First-principles data

| compound | space group | system | functional | remark | result |
|---|---|---|---|---|---|
| YNiIn | C2/m | - | vdW-DF-cx | doubtful: it includes the strain energy of another functional's geometry | formation energy -0.5 eV atom⁻¹ |
| Sr₃In₈ | Immm | - | r2SCAN | - | DOS at the Fermi level 0.37 per eV per atom |
| Mg2C3 | Pnnm | (100) surface, 10.5 Å film | TASK | - | E_vac − E_CBM 2.1 eV |
| C10H8Cl2CoN2 | P-1 | - | r2SCAN+rVV10 shifted to the HSE06 gap | - | refractive index for 589 nm light polarised at an angle of 35° to the a-axis 1.63; RI at 589 nm (vibration direction 13° from b) 1.96; 589 nm refractive index for polarization 31° off the c-axis 2.05 |
| MgZrN2 | I41/amd | neutral N vacancy, N-rich | r2SCAN | - | E_form 3.3 eV |
| koettigite (Zn₃(AsO₄)₂·8H₂O) | - | p-type conduction | r2SCAN + spin-orbit coupling | The holes are so heavy that they may hop rather than move in bands, which the calculation assumes | maximum S²σ/τ at 300 K 4.1 ×10¹⁰ W/(m K² s); maximum S²σ/τ at 600 K 4.9 ×10¹⁰ W/(m K² s); maximum S²σ/τ at 900 K 5.7 ×10¹⁰ W/(m K² s) |
| two-layer pseudowollastonite (calcium metasilicate) | C2/c | F-on-O substitution, 8f lattice site located at 0.23, 0.4, 0.39 | HSE06 | - | E(-1/+1) - E_VBM 5.03 eV; E_CBM - E(-1/+1) 1.52 eV |
| chalcopyrite beryllium silicon nitride | - | interstitial H, growth conditions giving the lowest defect formation energy | r2SCAN with HSE06 band edges | - | energy of formation for net charge +1 with the electron chemical potential at the VBM -0.45 eV; energy of formation for net charge -1 with the electron chemical potential at the VBM 7.05 eV |
| NaPbCuO₄ | Imma | - | r2SCAN | - | electron effective mass me* along the a direction 1.4 m₀; electron effective mass along the b axis 13 m₀; effective electron mass in the c direction 23 m₀ |
| ZrTaW | Imma | - | r2SCAN | metallic, and in good metals electrons carry most of the heat | bulk-to-shear modulus ratio 3.15; longitudinal speed of sound 4.53 km/s; transverse speed of sound 2.14 km/s; average sound speed v_avg 2.41 km/s; Debye temperature (ΘD) 267 K; κL,min 0.68 W/m-K |
| Li6CeU2N6 | P-3 | - | r2SCAN | - | average QTAIM atomic volume of Li 3.2 Å3; average QTAIM atomic volume of Ce 18.5 Å3; average QTAIM atomic volume of U 17.2 Å3; average QTAIM atomic volume of N 18.0 Å3 |
| film of scandium antimonide on 6H-SiC (0001) | - | - | r2SCAN | - | interface energy 1.49 J m⁻² |